Computed values

1. GeSiC (Imm2), +1.5% uniaxial strain along [100]: DFT-r2SCAN energy relative to the unstrained cell 2.524 meV/atom, uniaxial stress, positive in tension 3.893 GPa
2. rutile SnO2 (#136), vacancy–vacancy complex (V_O–V_O): DFT-r2SCAN (remark: v_O–v_O(+4) may not be converged) metastable transition level above valence band (+4/+3) 0.69 eV
3. RuCoNi2Si8 (R-3m): DFT-PBEsol density of states within about 0.4 eV of the Fermi level 0.272 states/eV per atom
4. C20H12ClO2PS (#2): r2SCAN+rVV10 electron mass (at 19° from a) 4.2 m_e, electron mass (at 18° from [10−1]) 8.3 m_e
5. OsPt5 (Cmmm): DFT-r2SCAN (remark: without LO-TO splitting) highest zone-center phonon 188 cm⁻¹
6. Ac2MgVO6 (R-3): r2SCAN+U shifted to the HSE06 gap onset of direct absorption at 1 per μm 2.85 eV, calculated onset above band gap 0.06 eV, onset of direct absorption at 10 per μm 2.85 eV, direct absorption at 589 nm 0.00 per μm, efficiency of an ideal solar cell 0.5 μm thick by direct absorption 3.7 %
7. Ba3Rh4Cu2 (#12): DFT-r2SCAN volume 23.2 Å³ per atom
8. antiperovskite Pr3InN (Pm-3m): r2SCAN+rVV10 reflectance (450 nm) 51 %, reflectance (550 nm) 57 %, reflectance (633 nm) 59 %, reflectance (650 nm) 57 %
9. W2MoCo2Si4 (#156): DFT-HSE06 density of states within about 0.2 eV of the Fermi level 0.220 states/eV per atom
10. SrCuCrTe3 (#11): r2SCAN+rVV10 mean Bader charge (Sr) 1.46 e, mean Bader charge (Cu) 0.12 e, mean Bader charge (Cr) 1.06 e, mean Bader charge (Te) -0.88 e
11. Ca64Ti26La10 glass (at.%): DFT-r2SCAN (remark: a learned potential made the glass; the alloy has partly unmixed) Kubo-Greenwood resistivity at 300 K 149 μΩ cm
12. Ba3ScBi3 (P21/c): r2SCAN+rVV10 calculated band gap 1.20 eV
13. ZnAlSbTe (#160), Te-site vacancy (V_Te): r2SCAN+rVV10 with HSE06 band edges (remark: further charges may be stable) emission width at 300 K (hole capture at charge -2) 0.25 eV
14. amorphous Zr0.9Ga0.1O1.95 on GaN: DFT-r2SCAN (remark: a learned potential made the glass) insulator density 5.135 g/cm³, insulator's optical permittivity 4.337
15. Y3PtIn3Si2 (#189): DFT-r2SCAN formation energy -0.80 eV per atom
16. AuSb2Se (#12): DFT-r2SCAN states at Fermi level with spin-orbit coupling 0.51 per eV per atom
17. CaYBiSe4 (#10): r2SCAN+rVV10 calculated band gap 1.29 eV
18. V2S5 (C2/c): r2SCAN+D3(BJ) magnetic moment 0.57 μB per atom
19. Ca3Sc2Os (#123): DFT-HSE06 formation energy -0.11 eV per atom
20. BaGaSnH (P3m1), Mg on Ga's site, in equilibrium with the phases into which the crystal would decompose: r2SCAN with HSE06 band edges formation energy with Fermi level at valence band top (charge +1) 1.21 eV, formation energy with Fermi level at valence band top (charge 0) 0.71 eV, formation energy with Fermi level at valence band top (charge -1) 0.72 eV
21. amorphous In85Si15 oxide: r2SCAN+rVV10 (remark: a learned potential made the glass; this method failed its lab check; its conductivities tend to be low) Allen-Feldman thermal conductivity at 300 K 0.712 W/(m K), thermal diffusivity at 300 K 0.298 mm²/s
22. BaNiSb (#198): r2SCAN+rVV10 wavelength (dip in reflectance) 410 nm, reflectance (dip in reflectance) 26 %
23. MnIr(112)/Ta3N5(001) junction: r2SCAN+rVV10 shortest distance across 2.03 Å, interface dipole 0.637 eV
24. BiAlRhO6 (#163), 300 K: DFT-r2SCAN lattice thermal conductivity 12 W/(m K), isotopically pure lattice thermal conductivity 12 W/(m K), lattice thermal conductivity in 100 nm grains 6.7 W/(m K), lattice thermal diffusivity 4.4 mm²/s, isochoric heat capacity 2.80 MJ/(m³ K), heat capacity weighted anharmonic linewidth percent of frequency 1.1
25. MoGe2 (Pnma), dilute Rh solute: DFT-r2SCAN heat of solution of Rh 0.07 eV, heat of solution of Rh at saturation 1.19 eV, change of volume by one atom of Rh 0.2 Å³
26. MnVO3 (#2): r2SCAN+U calculated least direct gap 1.41 eV
27. MgMnVF6 (P42nm): r2SCAN+U formation energy -3.26 eV per atom
28. CuHg2AlSe4 (#82), Mg at the Cu position (Mg_Cu): r2SCAN+rVV10 with HSE06 band edges transition level above valence band (+1/0) 0.87 eV, transition level below conduction band (+1/0) 0.00 eV
29. C14H8ClCrHgNO3 (#4): r2SCAN+rVV10 energy above hull 365 meV/atom, cohesive energy 5.20 eV/atom, density 2.58 g/cm³, formation energy with spin-orbit coupling -0.178 eV/atom
30. BaSrLaBiO6 (#16): DFT-r2SCAN energy above hull 25 meV/atom, cohesive energy 5.28 eV/atom, density 6.68 g/cm³, formation energy with spin-orbit coupling -2.526 eV/atom
31. Zr2TiGa2 (#12): optB88-vdW density of states within about 0.4 eV of the Fermi level 0.945 states/eV per atom
32. LiPdPaTe3 (P21/m): r2SCAN+rVV10 shear modulus 19.3 GPa, Young's modulus 48.6 GPa, Poisson ratio 0.26, density 7.82 g/cm³, hydrostatic bulk modulus 28.7 GPa, universal anisotropy index 1.5